First-principles data

Within GGA-PBE, tetragonal YFe9Sn4 (I4/mcm) (remark: another spin order may be lower) is found to have a total magnetic moment per formula unit of 19.66 μB.

rhombohedral ScZrNb3C3N2 (R3m) was studied in r2SCAN meta-GGA, where its magnetic moment per formula unit equals 0.00 μB.

Within r2SCAN meta-GGA, hexagonal Mn3Ir4Ga (P-6m2) is found to have a total magnetic moment of 0.00 μB per formula unit.

cubic NaCrF6 (Fm-3m) was studied in DFT-LDA (remark: another spin order may be lower), where its total magnetic moment equals 1.00 μB/formula unit.

Within r2SCAN+rVV10, monoclinic Ag4Pd4Au2Po4Te7 (C2/m) is found to have a total spin moment of 0.00 μB per formula unit.

tetragonal Co4Pt (I4/m) was studied in r2SCAN meta-GGA, where its magnetic moment per formula unit equals 8.07 μB.

rhombohedral TlSbTe2 (R-3m) was studied in r2SCAN+rVV10, where its net moment per formula unit equals 0.00 μB.

Within r2SCAN+rVV10, tetragonal Cu2ZnTiS4 (I-4) is found to have a net magnetic moment of 0.00 μB per formula unit.

Within GGA-PBEsol, orthorhombic CoNiB (Aem2) (remark: doubtful; another spin order may be lower) is found to have a total spin moment of 0.6 μB per formula unit.

rhombohedral Na4BeN2 (R-3m) was studied in r2SCAN meta-GGA, where its net magnetic moment equals 0.00 μB per formula unit.

NbVPt2 (Cmmm) was studied in r2SCAN meta-GGA, where its net moment equals 0.00 μB/formula unit.

Cu2SnGeO6 (Pmm2) was studied in MS0 (remark: not the ground state), where its magnetic moment per formula unit equals 2.0 μB.

monoclinic KLiPdS2 (C2/m) was studied in r2SCAN+rVV10, where its net magnetic moment equals 0.00 μB per formula unit.

Within r2SCAN+rVV10, tetragonal YbMg4Te5 (I-4) is found to have a total magnetic moment of 0.00 μB/formula unit.

Within HSE03, Sr2TiRuO6 (Fm-3m) is found to have a total magnetic moment per formula unit of 2.0 μB.

Within BEEF-vdW, Fe5Zn (Cmmm) is found to have a total spin moment of 11.46 μB/formula unit.